Computed values

Q: What does GGA-PBEsol give for scheelite-type LuVO4?
A: The cell volume (24 atoms) is 269.7 Å³.

Q: What does DFT-LDA give for trigonal TiSi5C6 in P3m1?
A: The volume of the unit cell (12 atoms) is 127.7 Å³.

Task: estimate the HSE result for rhombohedral CdGa4Sb4Se in R3m.
Answer: unit-cell volume (hexagonal axes) 869.1 Å³, number of atoms in the cell 30 and volume per atom 28.97 Å³

Q: What does DFT-LDA give for Cs2TlInF6 in Fm-3m?
A: The conventional cell volume is 778.5 Å³ and the number of formula units Z is 4.